First-principles data

Calculations on Fr2NaAcF6 (space group Fm-3m) with r²SCAN yield an electron effective mass m* of 0.40 m₀.
With PBEsol, we obtain for Li2CrBr4 (space group C2/m) ((010) biaxial strain, ε = +1.6%) an electron effective mass m* of 1.18 m₀.